Calculated properties

| Formula | Space group | Theory | Result |
|---|---|---|---|
| Sr2Cu4GeSb3 | No. 115 | r2SCAN meta-GGA | electric field gradient V_zz at Sr 1.79 ×10²¹ V/m²; Sr quadrupolar asymmetry parameter η_Q 0.30; abs(C_Q) for Sr 13.2 MHz; frequency of the uppermost Sr NQR line 2.18 MHz; electric field gradient V_zz at Ge -17.0 ×10²¹ V/m²; Ge quadrupolar asymmetry parameter η_Q 0.00 |
| Sr2Ru2GeSi | No. 99 | r2SCAN meta-GGA | electric field gradient V_zz at Ru 8.59 ×10²¹ V/m²; Ru quadrupolar asymmetry parameter η_Q 0.16; abs(C_Q) for Ru 95.5 MHz; frequency of the uppermost Ru NQR line 28.5 MHz; electric field gradient V_zz at Ge 1.97 ×10²¹ V/m²; Ge quadrupolar asymmetry parameter η_Q 0.00 |
| K5BiCl8 | No. 82 | r2SCAN+rVV10 | electric field gradient V_zz at Bi 12.2 ×10²¹ V/m²; Bi quadrupolar asymmetry parameter η_Q 0.00; abs(C_Q) for Bi 125 MHz; frequency of the uppermost Bi NQR line 20.8 MHz |
| La4Ga2C | No. 139 | r2SCAN meta-GGA | electric field gradient V_zz at Ga 7.06 ×10²¹ V/m²; Ga quadrupolar asymmetry parameter η_Q 0.00; abs(C_Q) for Ga 29.2 MHz; frequency of the uppermost Ga NQR line 14.6 MHz; electric field gradient V_zz at C 0.18 ×10²¹ V/m²; C quadrupolar asymmetry parameter η_Q 0.00 |
| RbTl(SeO4)2 | R-3 | r2SCAN meta-GGA | electric field gradient V_zz at Se -6.09 ×10²¹ V/m²; Se quadrupolar asymmetry parameter η_Q 0.00 |
| CaAu2P | Cm | r2SCAN meta-GGA | electric field gradient V_zz at Ca -0.39 ×10²¹ V/m²; Ca quadrupolar asymmetry parameter η_Q 0.67; abs(C_Q) for Ca 0.380 MHz; frequency of the uppermost Ca NQR line 0.078 MHz; electric field gradient V_zz at P 2.32 ×10²¹ V/m²; P quadrupolar asymmetry parameter η_Q 0.07 |
| Ge2SbO6 | C2/c | r2SCAN meta-GGA | electric field gradient V_zz at Ge 5.51 ×10²¹ V/m²; Ge quadrupolar asymmetry parameter η_Q 0.38; abs(C_Q) for Ge 26.1 MHz; frequency of the uppermost Ge NQR line 4.30 MHz; electric field gradient V_zz at Sb 4.04 ×10²¹ V/m²; Sb quadrupolar asymmetry parameter η_Q 0.74 |
| ScNi2P2 | No. 129 | r2SCAN meta-GGA | electric field gradient V_zz at Sc 0.52 ×10²¹ V/m²; Sc quadrupolar asymmetry parameter η_Q 0.00; abs(C_Q) for Sc 2.74 MHz; frequency of the uppermost Sc NQR line 0.587 MHz |
| Mn3Se2S2 | No. 2 | r2SCAN meta-GGA | electric field gradient V_zz at Se -11.1 ×10²¹ V/m²; Se quadrupolar asymmetry parameter η_Q 0.68; electric field gradient V_zz at S -2.27 ×10²¹ V/m²; S quadrupolar asymmetry parameter η_Q 0.70; abs(C_Q) for S 3.82 MHz; frequency of the uppermost S NQR line 2.06 MHz |
| C18H16N4O2S | No. 1 | r2SCAN+rVV10 | electric field gradient V_zz at S 15.6 ×10²¹ V/m²; S quadrupolar asymmetry parameter η_Q 0.48; abs(C_Q) for S 26.2 MHz; frequency of the uppermost S NQR line 13.6 MHz |
| CsCuPS4 | I4/mcm | r2SCAN+rVV10 | electric field gradient V_zz at Cs 8.00 ×10²¹ V/m²; Cs quadrupolar asymmetry parameter η_Q 0.00; abs(C_Q) for Cs 0.663 MHz; frequency of the uppermost Cs NQR line 0.142 MHz; electric field gradient V_zz at Cu -2.61 ×10²¹ V/m²; Cu quadrupolar asymmetry parameter η_Q 0.29 |
| YRh5InAs2 | P4/mmm | r2SCAN meta-GGA | electric field gradient V_zz at Y -7.63 ×10²¹ V/m²; Y quadrupolar asymmetry parameter η_Q 0.00; electric field gradient V_zz at In -0.05 ×10²¹ V/m²; In quadrupolar asymmetry parameter η_Q 0.00; abs(C_Q) for In 0.949 MHz; frequency of the uppermost In NQR line 0.158 MHz |
| K5SnBi3 | P21/c | r2SCAN+rVV10 | electric field gradient V_zz at Sn -5.52 ×10²¹ V/m²; Sn quadrupolar asymmetry parameter η_Q 0.54 |
| GaNb4Se4S4 | No. 216 | r2SCAN meta-GGA | electric field gradient V_zz at Ga 0.00 ×10²¹ V/m²; electric field gradient V_zz at Nb 2.51 ×10²¹ V/m²; Nb quadrupolar asymmetry parameter η_Q 0.00; abs(C_Q) for Nb 19.5 MHz; frequency of the uppermost Nb NQR line 3.24 MHz; electric field gradient V_zz at Se 16.8 ×10²¹ V/m² |
| K2TeS3 | P21/c | r2SCAN+rVV10 | electric field gradient V_zz at Te -36.8 ×10²¹ V/m²; Te quadrupolar asymmetry parameter η_Q 0.05 |
| CeSc3Ru3 | No. 160 | r2SCAN meta-GGA | electric field gradient V_zz at Sc 4.83 ×10²¹ V/m²; Sc quadrupolar asymmetry parameter η_Q 0.38; abs(C_Q) for Sc 25.7 MHz; frequency of the uppermost Sc NQR line 5.42 MHz; electric field gradient V_zz at Ru 15.0 ×10²¹ V/m²; Ru quadrupolar asymmetry parameter η_Q 0.17 |